compound, symmetry, theory, result
Ba4GeSeBr2, P2/m, r2SCAN+rVV10, Ba 5d partial density of states at the Fermi level per eV per Ba atom 0.11; Ge 4s partial density of states at the Fermi level per eV per Ge atom 0.00; Ge 4p partial density of states at the Fermi level per eV per Ge atom 0.31; Se 4p partial density of states at the Fermi level per eV per Se atom 0.001; Br 4p partial density of states at the Fermi level per eV per Br atom 0.004
SrAg3Bi2, C2/m, r2SCAN+rVV10, Sr 4d partial density of states at the Fermi level per eV per Sr atom 0.17; Ag 4d partial density of states at the Fermi level per eV per Ag atom 0.046; Bi 6s partial density of states at the Fermi level per eV per Bi atom 0.029; Bi 6p partial density of states at the Fermi level per eV per Bi atom 0.50